At the r2SCAN meta-GGA level, copper tantalum oxide (Cu₂Ta₄O₁₁) (C2/c) shows a unit-cell volume of 835.7 Å³ and a number of formula units Z of 4.
At the DFT (PBEsol) level, Co₂B (dicobalt boride) (I4/mcm) shows a unit-cell volume (12 atoms) of 100.3 Å³.
At the r²SCAN+rVV10 level, Ca₂Fr₃At₂Br₅ (I4/mmm) shows a unit-cell volume (Z = 2) of 1000 Å³ and a volume per atom of 41.68 Å³.
According to HSE06 hybrid DFT, hexagonal tungsten carbide (P6̄m2) has a unit-cell volume of 20.56 Å³ and a number of atoms in the cell of 2.
At the BEEF-vdW level, NbMoSi (P-62m) shows a unit-cell volume (Z = 3) of 139.7 Å³ and a volume per atom of 15.52 Å³.
According to MACE-MPA-0 (machine-learned potential), lutetium zinc sulfide (Lu₂ZnS₄) (Fd3̄m) has a unit-cell volume (Z = 8) of 1272 Å³ and a volume per atom of 22.71 Å³.
At the r2SCAN meta-GGA level, Cu₂CdSnSe₄ (copper cadmium tin selenide) (Amm2) shows a unit-cell volume of 396.2 Å³, a number of formula units Z of 2 and a volume per atom of 24.76 Å³.
At the r2SCAN meta-GGA level, scandium zirconium titanium antimonide (ScZrTi₂Sb₂) (I4mm) shows a unit-cell volume (12 atoms) of 250.4 Å³.
At the PET-OMAD-S+D3(BJ) (machine-learned potential) level, potassium aluminum telluride (KAlTe₂) (I4/mcm) shows a unit-cell volume (Z = 4) of 459.0 Å³.
At the DFT (PBEsol) level, HfNbMn4 (P63mc) shows a unit-cell volume (12 atoms) of 157.4 Å³.
According to CHGNet 0.3.0 (machine-learned potential), SrTiO₃ (strontium titanate) (P4mm) has a unit-cell volume (5 atoms) of 61.77 Å³ and a volume per atom of 12.35 Å³.
At the DFT (PBEsol) level, ZrCrCN (R3m) (remark: not the ground state) shows a unit-cell volume (hexagonal axes, Z = 3) of 124.6 Å³.